DFT results

Sc3Pd4Sn (Im-3m)
functional: DFT-r2SCAN
volume of the unit cell (16 atoms): 284.2 Å³
volume per atom: 17.76 Å³

KPdS2 (C2/m, monoclinic)
functional: DFT-r2SCAN
volume of the conventional unit cell: 374.9 Å³
number of atoms in the cell: 16

MnPd2PtO6 (Cmmm, orthorhombic)
functional: PET-OMat-S (machine-learned potential)
unit cell volume (20 atoms): 232.6 Å³
volume per atom: 11.63 Å³

ZrGeSb (P4/nmm, tetragonal)
functional: DFT-r2SCAN
unit cell volume (Z = 2): 127.2 Å³

LaScAl2O6 (R32)
functional: r²SCAN+D3(BJ)-ATM
unit-cell volume (hexagonal axes): 306.0 Å³
number of atoms in the cell: 30

Li2CaMgI6 (R3)
functional: SevenNet-l3i5 (machine-learned potential)
volume of the unit cell (hexagonal axes, Z = 3): 1025 Å³

Pd2Pt2Ni4Si3Ge (Pm, monoclinic)
functional: DFT-r2SCAN
conventional cell volume: 154.2 Å³
number of formula units Z: 1
volume per atom: 12.85 Å³

TiO2 (P3221)
functional: DFT-PBEsol
unit cell volume: 177.9 Å³
number of formula units Z: 3

Sn3MgS4 (Pm-3m, cubic)
functional: DFT (LDA)
unit cell volume (Z = 1): 175.2 Å³

FrCdI2Cl (P4/mmm, tetragonal)
functional: DFT-r2SCAN
unit-cell volume: 192.3 Å³
number of atoms in the cell: 5
volume per atom: 38.45 Å³

Cd3Zn3S5Se (Cm, monoclinic)
functional: Stillinger-Weber (force field)
unit cell volume (Z = 2): 546.6 Å³

CsCuBr3 (cesium copper tribromide) (I4/mcm, tetragonal)
functional: HSEsol
cell volume V (Z = 4): 597.8 Å³
volume per atom: 29.89 Å³